Computed values

compound; symmetry; method; result; experiment
B4 Mg1 W1; Immm; r2SCAN; "hull distance 14 meV atom⁻¹; energy of cohesion 6.03 eV/atom; density of states at the Fermi level 0.19 per eV per atom; γ_bare 2.70 mJ/(mol K²); ρ 7.93 g/cc; formation enthalpy with spin-orbit coupling -0.283 eV/atom"; -
WMoC2; Imm2; r2SCAN; "hull distance 17 meV atom⁻¹; energy of cohesion 7.36 eV/atom; density of states at the Fermi level 0.04 per eV per atom; γ_bare 0.44 mJ/(mol K²); ρ 12.15 g/cc; formation enthalpy with spin-orbit coupling -0.138 eV/atom"; -
Ag2 Ir1 Zn8; Immm; r2SCAN; "hull distance 67 meV atom⁻¹; energy of cohesion 2.33 eV/atom; density of states at the Fermi level 0.25 per eV per atom; γ_bare 6.5 mJ/(mol K²); ρ 9.45 g/cc; formation enthalpy with spin-orbit coupling -0.084 eV/atom"; -
Ni6 Pt2 V1; C2/m; r2SCAN; "hull distance 32 meV atom⁻¹; energy of cohesion 5.07 eV/atom; density of states at the Fermi level 0.90 per eV per atom; γ_bare 19.17 mJ/(mol K²); ρ 12.3 g/cc; formation enthalpy with spin-orbit coupling -0.188 eV/atom"; -
Ir1 Pt1 Zn5; P4/mmm; r2SCAN; "hull distance 100 meV atom⁻¹; energy of cohesion 3.17 eV/atom; density of states at the Fermi level 0.28 per eV per atom; γ_bare 4.55 mJ/(mol K²); ρ 11.17 g/cc; formation enthalpy with spin-orbit coupling -0.264 eV/atom"; -
Al3 La1 Pt1; Pnma; r2SCAN; "hull distance 48 meV atom⁻¹; energy of cohesion 4.95 eV/atom; density of states at the Fermi level 0.36 per eV per atom; γ_bare 4.20 mJ/(mol K²); ρ 6.82 g/cc; formation enthalpy with spin-orbit coupling -0.872 eV/atom"; -
Fe1 Ir2 Rh5; I4/mmm; r2SCAN; "hull distance 30 meV atom⁻¹; energy of cohesion 5.82 eV/atom; density of states at the Fermi level 0.91 per eV per atom; γ_bare 17.20 mJ/(mol K²); ρ 14.43 g/cc; formation enthalpy with spin-orbit coupling -0.058 eV/atom"; -
Ca2 Pd4 Sc1 Sn3; P-4m2; r2SCAN; "hull distance 92 meV atom⁻¹; energy of cohesion 4.21 eV/atom; density of states at the Fermi level 0.46 per eV per atom; γ_bare 10.8 mJ/(mol K²); ρ 6.79 g/cc; formation enthalpy with spin-orbit coupling -0.765 eV/atom"; -
Bi1 Ni2 Y6; Immm; r2SCAN; "hull distance 58 meV atom⁻¹; energy of cohesion 4.42 eV/atom; density of states at the Fermi level 0.85 per eV per atom; γ_bare 18.09 mJ/(mol K²); ρ 5.99 g/cc; formation enthalpy with spin-orbit coupling -0.380 eV/atom"; -
Al1 Rh3 Sc2; Cmmm; r2SCAN; "hull distance 32 meV atom⁻¹; energy of cohesion 5.76 eV/atom; density of states at the Fermi level 0.16 per eV per atom; γ_bare 2.28 mJ/(mol K²); ρ 7.66 g/cc"; -
Ge2 Ir1 Mn1 Yb1; I-4m2; r2SCAN; "hull distance 0.0 meV atom⁻¹; energy of cohesion 4.71 eV/atom; density of states at the Fermi level 0.86 per eV per atom; γ_bare 10.20 mJ/(mol K²); ρ 10.74 g/cc; formation enthalpy with spin-orbit coupling -0.687 eV/atom"; -
Al13 Ru4; C2/m; r2SCAN; "hull distance 0.0 meV atom⁻¹; energy of cohesion 4.80 eV/atom; density of states at the Fermi level 0.21 per eV per atom; γ_bare 8.3 mJ/(mol K²); ρ 4.81 g/cc"; -
CaAu9Al2; I41/amd; r2SCAN; "hull distance 40 meV atom⁻¹; energy of cohesion 3.70 eV/atom; density of states at the Fermi level 0.32 per eV per atom; γ_bare 9.1 mJ/(mol K²); ρ 13.91 g/cc; formation enthalpy with spin-orbit coupling -0.370 eV/atom"; -
Ni3 Pt2 Ti4; C2/m; r2SCAN; "hull distance 95 meV atom⁻¹; energy of cohesion 5.50 eV/atom; density of states at the Fermi level 0.91 per eV per atom; γ_bare 19.17 mJ/(mol K²); ρ 10.08 g/cc; formation enthalpy with spin-orbit coupling -0.608 eV/atom"; -
IrPd2Al4; Cmmm; r2SCAN; "hull distance 63 meV atom⁻¹; energy of cohesion 5.09 eV/atom; density of states at the Fermi level 0.27 per eV per atom; γ_bare 4.55 mJ/(mol K²); ρ 7.99 g/cc; formation enthalpy with spin-orbit coupling -0.837 eV/atom"; -
Dy2MgGe2; P4/mbm; r2SCAN; "hull distance 0.0 meV atom⁻¹; density of states at the Fermi level 0.26 per eV per atom; γ_bare 3.00 mJ/(mol K²); ρ 7.42 g/cc"; -
Y2Re3Si5; P4/mnc; r2SCAN; "hull distance 0.0 meV atom⁻¹; energy of cohesion 6.05 eV/atom; density of states at the Fermi level 0.35 per eV per atom; γ_bare 8.2 mJ/(mol K²); ρ 8.80 g/cc; formation enthalpy with spin-orbit coupling -0.609 eV/atom"; -
Ca2 Ga2 Ni3; C2/m; r2SCAN; "hull distance 83 meV atom⁻¹; energy of cohesion 3.74 eV/atom; density of states at the Fermi level 0.53 per eV per atom; γ_bare 8.82 mJ/(mol K²); ρ 5.24 g/cc"; -
MgAuAs; F-43m; r2SCAN; "hull distance 43 meV atom⁻¹; energy of cohesion 3.11 eV/atom; density of states at the Fermi level 0.11 per eV per atom; γ_bare 0.81 mJ/(mol K²); ρ 8.17 g/cc; formation enthalpy with spin-orbit coupling -0.461 eV/atom"; -
Cu12 Dy2 Ga5; R-3m; r2SCAN; "hull distance 53 meV atom⁻¹; density of states at the Fermi level 0.41 per eV per atom; γ_bare 18.2 mJ/(mol K²); ρ 8.87 g/cc"; -
La3Mg; Pm-3m; r2SCAN; "hull distance 38 meV atom⁻¹; energy of cohesion 3.41 eV/atom; density of states at the Fermi level 1.12 per eV per atom; γ_bare 10.60 mJ/(mol K²); ρ 5.42 g/cc"; -
Ga2 La1 Mg2 Pd2; R-3m; r2SCAN; "hull distance 96 meV atom⁻¹; energy of cohesion 3.70 eV/atom; density of states at the Fermi level 0.50 per eV per atom; γ_bare 8.19 mJ/(mol K²); ρ 6.34 g/cc"; -
Ag1 Ga2 Pd1 Sr1; P4/nmm; r2SCAN; "hull distance 51 meV atom⁻¹; energy of cohesion 3.41 eV/atom; density of states at the Fermi level 0.49 per eV per atom; γ_bare 5.70 mJ/(mol K²); ρ 6.99 g/cc"; -
Mo3Rh6Pt; P21/m; r2SCAN; "hull distance 46 meV atom⁻¹; energy of cohesion 5.75 eV/atom; density of states at the Fermi level 0.83 per eV per atom; γ_bare 19.6 mJ/(mol K²); ρ 12.8 g/cc; formation enthalpy with spin-orbit coupling -0.230 eV/atom"; -
C18H16BrS8; P-1; r2SCAN+rVV10; "hull distance 186 meV atom⁻¹; energy of cohesion 4.64 eV/atom; density of states at the Fermi level 0.11 per eV per atom; γ_bare 11.6 mJ/(mol K²); ρ 1.87 g/cc"; -
Mn1 Ni1 Si1; P21/m; r2SCAN; "hull distance 0.0 meV atom⁻¹; energy of cohesion 4.71 eV/atom; density of states at the Fermi level 0.25 per eV per atom; γ_bare 1.80 mJ/(mol K²); ρ 6.51 g/cc"; -
Ag2 Ge1 Si1 Sr1; I4mm; r2SCAN; "hull distance 10 meV atom⁻¹; energy of cohesion 3.55 eV/atom; density of states at the Fermi level 0.28 per eV per atom; γ_bare 3.30 mJ/(mol K²); ρ 6.44 g/cc"; -
Cu1 Ti1; P4mm; r2SCAN; "hull distance 40 meV atom⁻¹; energy of cohesion 4.39 eV/atom; density of states at the Fermi level 0.62 per eV per atom; γ_bare 2.90 mJ/(mol K²); ρ 6.51 g/cc"; "Cu0.5Ti0.5 (alloy, amorphous): Sommerfeld coefficient 4.24 mJ/(mol K²) (melt-spun ribbon, pulse calorimetry); Ti50Cu50 (amorphous): density 6.25 g/cm³"
C1 Lu3 Sn1; Pm-3m; r2SCAN; "hull distance 0.0 meV atom⁻¹; energy of cohesion 5.54 eV/atom; density of states at the Fermi level 0.40 per eV per atom; γ_bare 4.75 mJ/(mol K²); ρ 10.31 g/cc; formation enthalpy with spin-orbit coupling -0.772 eV/atom"; -
HfMo3Fe8; P3m1; r2SCAN; "hull distance 126 meV atom⁻¹; energy of cohesion 4.99 eV/atom; density of states at the Fermi level 0.63 per eV per atom; γ_bare 17.9 mJ/(mol K²); ρ 9.40 g/cc; formation enthalpy with spin-orbit coupling 0.058 eV/atom"; -
Ni6 V1; R-3m; r2SCAN; "hull distance 117 meV atom⁻¹; energy of cohesion 4.67 eV/atom; density of states at the Fermi level 0.92 per eV per atom; γ_bare 15.12 mJ/(mol K²); ρ 8.90 g/cc"; -
ScVGe; I4/mmm; r2SCAN; "hull distance 0.0 meV atom⁻¹; energy of cohesion 4.90 eV/atom; density of states at the Fermi level 0.46 per eV per atom; γ_bare 3.21 mJ/(mol K²); ρ 5.26 g/cc"; -